DFT results

compound & space group & system & functional & formation energy [eV per atom] & experimental value \\
\hline
cubic Ca₆Se₈Y & Fm3̄m & - & r2SCAN+rVV10 & -2.15 & - \\
NaAgTlGaPo4 & I-4 & - & HSE06+D3 & -0.17 & - \\
triclinic Mn₂O₃ & P1̄ & - & r2SCAN+U & -1.96 & Mn2O3 (phase not stated): formation enthalpy = -971 kJ/mol (298 K) \\
V2O3 & Ia-3 & - & DFT (PBEsol) & -2.27 & V2O3 (corundum, R-3c): formation enthalpy = -1218.8 kJ/mol (298.15 K, combustion calorimetry) \\
Sr(ClO2)2 & Ccce & - & r2SCAN+rVV10 & -1.02 & - \\
tetragonal Ca₂Cu₄Si₃Zn & P4̄m2 & - & DFT (r2SCAN) & -0.36 & - \\
tetragonal BeF₄Li₂ & I4̄2m & - & DFT (r2SCAN) & -3.25 & BeF4Li2 (phenacite type, R-3): formation enthalpy = -2273.6 kJ/mol (298.15 K, derived from calorimetric enthalpies of mixing) \\
triclinic AsAuSe₄ & P1̄ & - & r2SCAN+rVV10 & 0.03 & - \\
PdPt4Ag4 & I4/mmm & - & DFT (r2SCAN) & 0.01 & - \\
monoclinic S₃SeSnTi & Pm & 2D sheet, 1 monolayer & rev-vdW-DF2 & -0.80 & - \\
orthorhombic Ge₄NbTa₂Ti₃ & Amm2 & - & DFT (PBEsol) & -0.64 & - \\
rhombohedral Mo₂O₆TiV & R3 & - & r2SCAN+U & -2.39 & - \\